FeB-type hafnium monosilicide in Pnma, No. 62, isolated Al solute atom by DFT (r2SCAN) -> enthalpy of solution of Al substituting for Hf 1.57 eV, enthalpy of solution of Al substituting for Hf at the solubility limit 1.57 eV, misfit volume of substitutional aluminum on the hafnium sublattice -2.1 Å³